DFT results

body-centered tetragonal In (110) grown on orthorhombic NiSi (001), lattice match 3; r2SCAN+rVV10; work of interfacial separation 1.95 J/m2; minimum distance across the interface d_min 2.71 Å; work function of In minus that of NiSi -0.489 eV
α-V2C (010) grown on fcc Cu (111); r2SCAN+rVV10; work of interfacial separation 3.65 J/m2; minimum distance across the interface d_min 2.03 Å; work function of V2C minus that of Cu -1.36 eV
C49 ZrSi2 (021) grown on monoclinic Bi2Se3O10 (100); r2SCAN+rVV10 (remark: this method failed a lab check: work of separation); work of interfacial separation 1.72 J/m2
tetragonal AgYTe2 (100) grown on M'-GdTaO4 (11-1); r2SCAN+rVV10; work of interfacial separation 0.50 J/m2; minimum distance across the interface d_min 2.12 Å; interfacial dipole 0.80 eV
film of Cu (001) on TiN (110); r2SCAN+rVV10; work of separation (WoS) 2.93 J/m2; interfacial work of adhesion (bounded above by 2γ of the metal) 2.93 J/m2; wetting angle 63.1 deg; interfacial separation 2.07 Å
cubic SrTl (110) grown on orthorhombic BaTiO3 (010); r2SCAN+rVV10 (remark: this method failed a lab check: work of separation); work of interfacial separation 1.72 J/m2
pyrite-type PtAs2 (100) grown on cubic BaSnO3 (100); r2SCAN+rVV10; work of interfacial separation 1.65 J/m2; minimum distance across the interface d_min 1.81 Å; interfacial dipole 1.05 eV
Cm ScAl3N4(010) [wurtzite (11-20)] on P21 HfZrO4(10-2) [ferroelectric hafnia (210)]; r2SCAN+rVV10; work of interfacial separation 1.98 J/m2; minimum distance across the interface d_min 1.80 Å; interfacial dipole -0.24 eV